Calculated properties

* YCuS2 (space group R-3m): GGA-PBEsol lowest Γ-point phonon frequency excluding acoustic modes (imaginary reported as negative) 69.55 cm^-1, mean clamped-ion dielectric constant 5.984, mean long-wavelength refractive index 2.446, refractive index difference n$_e$ − n$_o$ 0.205
* LiZnPO$_4$ (space group I-4, tetragonal), +0.5% [100] uniaxial strain: GGA-PBEsol lowest Γ-point phonon frequency excluding acoustic modes (imaginary reported as negative) 166.2 cm^-1, mean clamped-ion dielectric constant 2.748, mean long-wavelength refractive index 1.658
* KBrCl$_2$ (space group R-3m, rhombohedral), sheared by +1.5% between the [1-100] and [0001] axes: r²SCAN lowest Γ-point phonon frequency excluding acoustic modes (imaginary reported as negative) 82.31 cm^-1, mean clamped-ion dielectric constant 2.508, mean long-wavelength refractive index 1.584
* HfMoTi$_2$N$_4$ (space group Pmmm, orthorhombic): GGA-PBEsol lowest Γ-point phonon frequency excluding acoustic modes (imaginary reported as negative) -163.5 cm^-1
* h-BN, sheared by +1.5% between the [0001] and [1-100] axes: GFN1-xTB (tight binding) lowest Γ-point phonon frequency excluding acoustic modes (imaginary reported as negative) 11.45 cm^-1
* ZrCr$_2$SiC$_4$ (space group P3m1, trigonal), lattice fixed to that of TiCr$_2$SiC$_4$: MACE-MPA-0 (machine-learned potential) lowest Γ-point phonon frequency excluding acoustic modes (imaginary reported as negative) 61.99 cm^-1
* In$_3$GaAl$_3$P$_7$ (space group R3m, rhombohedral): r²SCAN lowest Γ-point phonon frequency excluding acoustic modes (imaginary reported as negative) 37.55 cm^-1, mean κ$_{lat}$ (T = 300 K) 27.58 W/mK, in-plane (⊥ c) lattice thermal conductivity at room temperature 33.21 W/mK, κ$_L$ along the c axis at room temperature 16.31 W/mK, average lattice thermal conductivity of the isotopically pure crystal at room temperature 27.80 W/mK
* FeRhCoSi (space group F-43m, cubic), +2% [001] uniaxial strain: HSE lowest Γ-point phonon frequency excluding acoustic modes (imaginary reported as negative) 204.9 cm^-1
* Pb$_4$Ga$_4$GeS$_{12}$ (space group P-42$_1$c, tetragonal), (001) in-plane biaxial strain of +2.4%: r²SCAN lowest Γ-point phonon frequency excluding acoustic modes (imaginary reported as negative) 26.37 cm^-1
* SrCoNi3O8 (space group R-3m): r²SCAN lowest Γ-point phonon frequency excluding acoustic modes (imaginary reported as negative) -460.5 cm^-1
* Mg$_5$S$_4$Te (space group I-4m2, tetragonal): SevenNet-0 (machine-learned potential) lowest Γ-point phonon frequency excluding acoustic modes (imaginary reported as negative) 47.25 cm^-1
* beta-MoB, (100) in-plane biaxial strain of +1.2%: r²SCAN lowest Γ-point phonon frequency excluding acoustic modes (imaginary reported as negative) 199.3 cm^-1
* SnB$_2$TiO$_6$ (space group R-3, rhombohedral): SevenNet-l3i5 (machine-learned potential) lowest Γ-point phonon frequency excluding acoustic modes (imaginary reported as negative) 58.04 cm^-1
* IrRhHgGa (space group F-43m, cubic): PET-OMAD-S (machine-learned potential) lowest Γ-point phonon frequency excluding acoustic modes (imaginary reported as negative) 125.7 cm^-1
* LaLuAg$_2$Cu$_2$Zn$_6$ (space group Imm2, orthorhombic), +1.6% (010) biaxial strain, out-of-plane dimension fixed: GGA-PBEsol lowest Γ-point phonon frequency excluding acoustic modes (imaginary reported as negative) 49.97 cm^-1
* YScIrZn (space group F-43m): GGA-PBEsol lowest Γ-point phonon frequency excluding acoustic modes (imaginary reported as negative) 81.02 cm^-1, λ$_e$-ph 0.426, electron mean free path at room temperature 5.652 nm
* BaSr$_2$ZrAl$_2$O$_9$ (space group P-3m1, trigonal), (0001) in-plane biaxial strain of +1%: GGA-PBEsol lowest Γ-point phonon frequency excluding acoustic modes (imaginary reported as negative) 103.9 cm^-1
* Ba$_3$SSe$_2$ (space group Immm, orthorhombic): PET-OMAD-S (machine-learned potential) lowest Γ-point phonon frequency excluding acoustic modes (imaginary reported as negative) 65.58 cm^-1
* PAt$_3$ (space group R-3, rhombohedral): rev-vdW-DF2 lowest Γ-point phonon frequency excluding acoustic modes (imaginary reported as negative) 33.34 cm^-1
* LiAgSe (space group F-43m, cubic): r²SCAN lowest Γ-point phonon frequency excluding acoustic modes (imaginary reported as negative) 112.3 cm^-1
* HfIrCu (space group Cmcm, orthorhombic), (010) in-plane biaxial strain of -0.8%: GGA-PBEsol lowest Γ-point phonon frequency excluding acoustic modes (imaginary reported as negative) 85.41 cm^-1
* KSeO$_2$F (space group P2$_1$/m, monoclinic), +1.6% [100] uniaxial strain: HSE lowest Γ-point phonon frequency excluding acoustic modes (imaginary reported as negative) 44.07 cm^-1
* Sr2ThLi2Se5 (space group C2/m), on the lattice of Sr2ThLi2S5: r²SCAN lowest Γ-point phonon frequency excluding acoustic modes (imaginary reported as negative) 66.14 cm^-1, mean clamped-ion dielectric constant 5.916, mean long-wavelength refractive index 2.432
* Na$_2$BaSnBr$_6$ (space group R3, rhombohedral): GGA-PBEsol lowest Γ-point phonon frequency excluding acoustic modes (imaginary reported as negative) 39.70 cm^-1, mean clamped-ion dielectric constant 3.640, mean long-wavelength refractive index 1.908, refractive index difference n$_e$ − n$_o$ -0.014
* Co$_3$NiMn$_4$ (space group Im-3m, cubic): PET-OMat-S (machine-learned potential) lowest Γ-point phonon frequency excluding acoustic modes (imaginary reported as negative) 159.5 cm^-1
* Mg$_4$ZnS$_4$Se (space group R3m, rhombohedral): r²SCAN lowest Γ-point phonon frequency excluding acoustic modes (imaginary reported as negative) 42.50 cm^-1
* Cd2Zn2SSe3 (space group P3m1): GGA-PBEsol lowest Γ-point phonon frequency excluding acoustic modes (imaginary reported as negative) 28.51 cm^-1
* Ti$_3$SnO$_8$ (space group P-43m, cubic), lattice fixed to that of Zr$_3$SnO$_8$: r²SCAN lowest Γ-point phonon frequency excluding acoustic modes (imaginary reported as negative) -230.6 cm^-1
* LaNiPtGa (space group R3m): r²SCAN lowest Γ-point phonon frequency excluding acoustic modes (imaginary reported as negative) 79.52 cm^-1
* Na4ZnAs2 (space group R-3m), -2.4% biaxial strain in the (0001) plane, other dimensions held: PET-MAD-S 1.6 (machine-learned potential) lowest Γ-point phonon frequency excluding acoustic modes (imaginary reported as negative) 37.45 cm^-1
* Mg$_2$Hg$_4$Se$_5$Te (space group P3m1, trigonal): r²SCAN lowest Γ-point phonon frequency excluding acoustic modes (imaginary reported as negative) 15.67 cm^-1
* Zn$_2$SiO$_4$-III, (010) in-plane biaxial strain of -1%: r²SCAN lowest Γ-point phonon frequency excluding acoustic modes (imaginary reported as negative) 67.84 cm^-1, mean clamped-ion dielectric constant 3.011, mean long-wavelength refractive index 1.735 [experiment: unstrained Zn2SiO4 (willemite, R-3): refractive index = 1.691 (at 589 nm)]